Calculated properties

[r²SCAN] Y2FeCoAl4 [Amm2]: E above hull = 86 meV atom⁻¹, cohesive energy (E_coh) = 4.41 eV atom⁻¹, total DOS at the Fermi energy = 0.69 per eV per atom, bare Sommerfeld coefficient = 12.96 mJ/(mol K²), density = 4.60 g/cm3
[r2SCAN+U] BaBi3Fe3TiO12 [R3]: constant-volume heat capacity (Cv, 50 K) = 82 J/(mol K), constant-volume heat capacity (Cv, 100 K) = 186 J/(mol K), constant-volume heat capacity (Cv, 200 K) = 336 J/(mol K), constant-volume heat capacity (Cv, 298 K) = 406 J/(mol K), constant-volume heat capacity (Cv, 600 K) = 472 J/(mol K), constant-volume heat capacity (Cv, 1000 K) = 488 J/(mol K)
[r²SCAN] orthorhombic SrPdSn2 [Cmcm, No. 63]: E above hull = 9 meV atom⁻¹, cohesive energy (E_coh) = 3.81 eV atom⁻¹, total DOS at the Fermi energy = 0.31 per eV per atom, bare Sommerfeld coefficient = 2.96 mJ/(mol K²), density = 7.03 g/cm3, formation energy with SOC = -0.705 eV atom⁻¹
[r²SCAN] tetragonal Sr2Au3Zn5 [P-4m2, No. 115]: E above hull = 87 meV atom⁻¹, cohesive energy (E_coh) = 2.54 eV atom⁻¹, total DOS at the Fermi energy = 0.40 per eV per atom, bare Sommerfeld coefficient = 9.5 mJ/(mol K²), density = 8.66 g/cm3, formation energy with SOC = -0.415 eV atom⁻¹